Computed values

We ran r2SCAN on RbCdIn6 (P4/mmm, tetragonal) and found that its E above hull is 1 meV atom⁻¹, its cohesive energy per atom is 2.19 eV/atom, its DOS at EF is 0.28 per eV per atom, its unenhanced Sommerfeld coefficient γ is 5.20 mJ/(mol K²) and its density ρ is 6.17 g/cm³.
We ran r2SCAN+rVV10 on PdRh3Te8 (C2/m, monoclinic) and found that its E above hull is 18 meV atom⁻¹, its cohesive energy per atom is 3.92 eV/atom, its DOS at EF is 0.43 per eV per atom, its unenhanced Sommerfeld coefficient γ is 12.1 mJ/(mol K²), its density ρ is 8.22 g/cm³ and its heat of formation with spin-orbit effects included is -0.425 eV/atom.
We ran r2SCAN on Mg2Au6ZnAl (P-1) and found that its E above hull is 64 meV atom⁻¹, its cohesive energy per atom is 3.26 eV/atom, its DOS at EF is 0.26 per eV per atom, its unenhanced Sommerfeld coefficient γ is 6.2 mJ/(mol K²), its density ρ is 12.97 g/cm³ and its heat of formation with spin-orbit effects included is -0.371 eV/atom.
When Mg5PdIn2 (I4/mmm, tetragonal) is calculated with r2SCAN, the E above hull is 77 meV atom⁻¹, the cohesive energy per atom is 2.41 eV/atom, the DOS at EF is 0.35 per eV per atom, the unenhanced Sommerfeld coefficient γ is 6.56 mJ/(mol K²) and the density ρ is 4.66 g/cm³.
We ran PBEsol+DMFT on Co2Ag2Ni (I4mm) and found that its Sommerfeld coefficient γ is 98.05 mJ/(mol K²).
When Pr3Si2O7Cl3 (P21, monoclinic) is calculated with r2SCAN, the CV at 50 K is 61 J/(mol K), the CV at 100 K is 147 J/(mol K), the CV at 200 K is 238 J/(mol K), the CV at 298 K is 285 J/(mol K), the CV at 600 K is 342 J/(mol K) and the CV at 1000 K is 362 J/(mol K).
When Cu2VO3(AsO4) (Cc) (temperature: 300) is calculated with self-consistent phonons (a learned potential corrected by r2SCAN+U, on DFT's structure as the potential relaxed it when warm), the SCPH lattice vibrational entropy at T = 300 K (r2SCAN+U-corrected ML potential) is 224 J/(mol K) and the anharmonicity measure σ without zero-point motion at 300 K from SCPH with an r2SCAN+U-corrected potential is 0.54.
When Co5Al (Cmmm, orthorhombic) is calculated with PBEsol+DMFT, the Sommerfeld coefficient γ is 74.04 mJ/(mol K²).